Tl3Sc(PO4)2 (P-3m1) / r2SCAN / formation energy: -2.29 eV per atom
Pd8Zn2Si (Immm) / r2SCAN / formation energy: -0.42 eV per atom
ZnGaAl2 (P4/mmm) / r2SCAN / formation energy: 0.07 eV per atom
Cs2TiBr4Cl2 (C2/m) / r²SCAN+rVV10 / formation energy: -1.90 eV per atom
K2Na2NpO4 (C2/m) / r2SCAN / formation energy: -2.20 eV per atom
HfPd7Ga2 (I4/mmm) / r2SCAN / formation energy: -0.69 eV per atom
Hf3Zr3GeBi2 (P3), 2 + 2 superlattice / GAM (remark: doubtful: it relaxed to a cell whose proportions differ from the given one's by over 8%) / formation energy: -0.19 eV per atom
LaMg2Pt4Al (R-3m) / r2SCAN / formation energy: -1.00 eV per atom